First-principles data

[r²SCAN] rhombohedral AgBiSe2 (space group R-3m): strongest Raman line = 156 cm-1, strongest Raman line percent of area = 57, strongest Raman line efficiency = 63000 ×10⁻⁹ per cm per sr, total Raman efficiency = 110000 ×10⁻⁹ per cm per sr, mean electronic permittivity = 18.68
[r²SCAN] Nb3Se4 (space group P6_3/m, no. 176): electron phonon coupling lambda = 0.71, three lowest branches share of lambda = 24 %, superconducting temperature = 4.6 K, superconducting temperature anisotropic = 5.2 K, superconducting temperature by McMillan's formula = 5.1 K, superconducting temperature by Allen and Dynes formula = 5.3 K [observed: superconducting temperature 2 K (Nb3Te4 type)]
[r²SCAN] Ba5Sr4Ca3 (space group P-1, no. 2): shear modulus = 6.3 GPa, Young's modulus = 15.8 GPa, Poisson ratio = 0.26, density = 2.79 g/cm³, hydrostatic bulk modulus = 10.9 GPa, universal anisotropy index = 2.9
[CCSD(T) embedded in RPA+] zinc-blende ZnS, Zn-vacancy-assisted migration of Zn-site Mg, doubly negative (remark: this method missed its lab check): migration barrier (in all three dimensions) = 1.29 eV